Calculated properties

formula & space group & method & result \\
\hline
Cr₄LuGe₂ & No. 136 & GGA-PBE & cell volume (Z = 2) 209.4 Å³; volume per atom 14.96 Å³ \\
Si₄Sn₃Ge & No. 6 & GGA-PBEsol & volume of the conventional unit cell 407.5 Å³; number of formula units Z 2; volume per atom 25.47 Å³ \\
CuZnLi₅ & No. 5 & HSE06 & cell volume V (Z = 2) 221.0 Å³ \\
Y₂Ge & No. 139 & r²SCAN & cell volume V (12 atoms) 308.5 Å³; volume per atom 25.71 Å³ \\
CsYTe3O8 & R-3 & r²SCAN+D3 & cell volume (hexagonal axes, 78 atoms) 1334 Å³ \\
PbCuLa₃S₇ & No. 173 & PET-OMat-S (machine-learned potential) & unit cell volume 581.8 Å³; number of atoms in the cell 24 \\
TiZnGeO₅ & No. 15 & GGA-PBEsol & volume of the unit cell (32 atoms) 386.9 Å³; volume per atom 12.09 Å³ \\
PtBe5 & F-43m & r²SCAN+rVV10 & unit cell volume (Z = 4) 211.0 Å³; volume per atom 8.790 Å³ \\
Ga₄Cd₃ZnMg₄ & No. 215 & GGA-PBEsol & cell volume V 253.2 Å³; number of formula units Z 1 \\
Al₂BaO₄ & No. 182 & HSE06 & cell volume V (Z = 2) 208.7 Å³ \\
LaKSiO₄ & No. 62 & r²SCAN & cell volume V 388.4 Å³; number of formula units Z 4; volume per atom 13.87 Å³ \\
Pt₃Y₂Si & No. 166 & HSE12s & volume of the unit cell (hexagonal axes, 18 atoms) 321.2 Å³ \\